{"compound": "monoclinic Sc-Ru-Zn compound Sc8RuZn2", "space_group": "C2/m, No. 12", "method": "r2SCAN meta-GGA", "worst-axis resistivity scaling figure of merit ρ_0 × λ [×10⁻¹⁶ Ω m²]": 43.6, "current spin polarisation P [%]": 13}
{"compound": "monoclinic FeAs2O6", "space_group": "C2/m, No. 12", "method": "r²SCAN+U shifted to the HSE06 gap", "calculated onset energy in excess of the band gap E_g [eV]": 1.66, "direct-transition absorption onset at α = 10 × 10⁴ cm⁻¹ [eV]": 5.05, "direct optical absorption coefficient α at λ = 589 nm [per μm]": 0.00, "ideal solar cell efficiency for a 0.5 μm thick absorber with direct absorption only [%]": 0.7}
{"compound": "C12H12N2Se2", "space_group": "P-1", "system": "at 3 GPa", "method": "DFT-LDA", "reciprocal of the direction-averaged inverse hole effective mass [m_e]": 1.290}
{"compound": "orthorhombic Fe-Al compound Fe3Al", "space_group": "Immm, No. 71", "method": "HSE06 hybrid DFT", "remark": "doubtful: it relaxed to a cell whose proportions differ from the given one's by over 8%", "calculated bandgap [eV]": 0.0, "experimental value": "Fe3Al (Fm-3m): band gap 0 eV (metallic, no gap)"}